{"compound": "a-As31Ge24Se37Te8", "method": "r2SCAN+rVV10", "remark": "a learned potential made the glass; this method failed its lab check; its conductivities tend to be low", "Allen-Feldman thermal conductivity at 100 K [W m-1 K-1]": 0.134, "Allen-Feldman thermal conductivity at 150 K [W m-1 K-1]": 0.143, "Allen-Feldman thermal conductivity at 200 K [W m-1 K-1]": 0.147, "Allen-Feldman thermal conductivity at 250 K [W m-1 K-1]": 0.148, "Allen-Feldman thermal conductivity at 400 K [W m-1 K-1]": 0.151, "Allen-Feldman thermal conductivity at 500 K [W m-1 K-1]": 0.151}
{"compound": "a-HfZrAlOxNy (Hf:Zr:Al = 56:32:12, O:N = 89:11)", "method": "r2SCAN+rVV10", "remark": "a learned potential made the glass; this method failed its lab check; its conductivities tend to be low", "Allen-Feldman thermal conductivity at 100 K [W m-1 K-1]": 0.402, "Allen-Feldman thermal conductivity at 150 K [W m-1 K-1]": 0.565, "Allen-Feldman thermal conductivity at 200 K [W m-1 K-1]": 0.689, "Allen-Feldman thermal conductivity at 250 K [W m-1 K-1]": 0.781, "Allen-Feldman thermal conductivity at 400 K [W m-1 K-1]": 0.931, "Allen-Feldman thermal conductivity at 500 K [W m-1 K-1]": 0.978}
{"compound": "a-SiAlOxNy (Si:Al = 83:17, O:N = 95:5)", "method": "r2SCAN+rVV10", "remark": "a learned potential made the glass; this method failed its lab check; its conductivities tend to be low", "Allen-Feldman thermal conductivity at 600 K [W m-1 K-1]": 1.18}
{"compound": "a-Sb24Se76", "method": "r2SCAN+rVV10", "remark": "a learned potential made the glass; this method failed its lab check; its conductivities tend to be low", "Allen-Feldman thermal conductivity at 600 K [W m-1 K-1]": 0.143}